Calculated properties

CsK2LuNb2O8 (P-3) | G0W0 with spin-orbit coupling | calculated band gap 6.83 eV
TlAgNa2Br6 (R3, no. 146) | r2SCAN+SOC | volume 29.6 Å³/atom
AlZn5Pt6 (Immm, no. 71) | DFT (r2SCAN) | volume 14.2 Å³/atom
TaSmNaKO5 (P4/nmm, no. 129), magnesium at the sodium position (Mg_{Na}), in the growth regime where the defect forms most readily | r2SCAN with HSE06 band edges | formation energy with Fermi level at valence band top (charge +1) -3.43 eV | formation energy with Fermi level at valence band top (charge -1) 5.99 eV
Zn3TeS2 (Cc) | Boltzmann equation in r2SCAN | share of the lattice thermal conductivity that is tunnelling between modes at 300 K by the Boltzmann equation in r2SCAN 1.25 % | ratio of the lattice thermal conductivity in r2SCAN at 300 K in the best direction to that in the worst 1.2 | lattice thermal conductivity in r2SCAN at 300 K in the worst direction 12.53 W/(m K) | mean width of the phonons, as a share of their frequency, in r2SCAN at 300 K 1.7 % | mean lattice thermal conductivity at 300 K by the Boltzmann equation in r2SCAN 13.65 W/(m K)
CoU (I2_13, no. 199), (110) face, d_slab = 4.4 Å | DFT (PBEsol) | largest spin moment on one atom 0.943 μB
AgSc2Si2 (P4/mbm, no. 127) | DFT (r2SCAN) | interband ε2 (0.5 eV) 40 | interband ε2 (0.75 eV) 29 | interband ε2 (1 eV) 25 | interband ε2 (1.25 eV) 20 | interband ε2 (1.5 eV) 18 | interband ε2 (2 eV) 17
HfSe2 (0001) [P-3m1] with a RuAl (111) [Pm-3m] overlayer | r2SCAN+rVV10 (remark: this method failed a lab check: work of separation) | work of separation 1.35 J/m²
Ga2Ag3Sc4 (C2/m, no. 12) | DFT (r2SCAN) | electrons per atom (filled shells, Sc 3d) 1.8 | band centre from the Fermi level (filled shells, Sc 3d) -1.74 eV | electrons per atom (filled shells, Ag 4d) 9.7 | band centre from the Fermi level (filled shells, Ag 4d) -5.29 eV | electrons per atom (filled shells, Ga 4s) 1.3 | band centre from the Fermi level (filled shells, Ga 4s) -6.52 eV
C6H4Br2O2S (Cc, no. 9) | r2SCAN+rVV10 | energy of formation -0.11 eV/atom
Au5Cu2Pd5 (C2/m, no. 12) | DFT (r2SCAN) | unscreened plasma energy of free electrons 5.65 eV | least unscreened plasma energy over polarisations 5.29 eV | plasmonic quality −ε1/ε2 at 633 nm 0.51 | sunlight absorbed by an opaque piece 34 % | daylight through a 10 nm film 28 % | width of hyperbolic range 0.00 eV
SrSnO3 (R-3) | DFT (r2SCAN) | distance to the next valence band 0.01 eV
Mn4CrMo (F-43m, no. 216) | DFT (r2SCAN) | net moment 0.00 μB/atom
Bi4Sn2GaAg (Cm, no. 8) | r2SCAN+rVV10 | density 8.44 g/cm³ | energy above competing phases 22 meV/atom | cohesive energy 2.90 eV/atom | states at Fermi level 0.13 per eV per atom
C18H10S4 (P-1, no. 2) | HSE06+D3 | calculated smallest direct gap 1.844 eV
Ni4Rh (I4/mmm, no. 139), -1% (001) biaxial strain | rVV10 (remark: doubtful: the k-mesh, or the interpolation on it, may be too coarse) | magnetocrystalline anisotropy (positive for an easy axis) 0.032 meV/atom | magnetocrystalline anisotropy per volume (positive for an easy axis) 0.438 MJ/m³